Simulation summary

PBE run on lithium manganese tin sulfide LiMnSn2S6 (#12) finished: ρ = 3.72 g cm⁻³, crystal binding energy relative to isolated atoms = 3.62 eV atom⁻¹, DOS(E_F) = 0.15 per eV per atom
PBE run on carborundum (SiC) (#55) finished: ρ = 3.11 g cm⁻³, energy above the convex hull of competing phases = 54 meV/atom, crystal binding energy relative to isolated atoms = 6.36 eV atom⁻¹ [observed: SiC (phase not stated): density 3200 kg/m³ (filament), cohesive energy 6.34 eV per atom]
r²SCAN+rVV10 run on copper dichloride (CuCl2) (#9) finished: ρ = 3.67 g cm⁻³, energy above the convex hull of competing phases = 30 meV/atom, crystal binding energy relative to isolated atoms = 3.02 eV atom⁻¹ [observed: CuCl2 (C2/m): cohesive energy 2.85 eV per atom (heats of formation); CuCl2 (monoclinic, C2/m): density 3.4 g/cm³ (298 K)]
r2SCAN run on Sr3Mg (Pm-3m) finished: ρ = 2.60 g cm⁻³, crystal binding energy relative to isolated atoms = 1.72 eV atom⁻¹, DOS(E_F) = 1.56 per eV per atom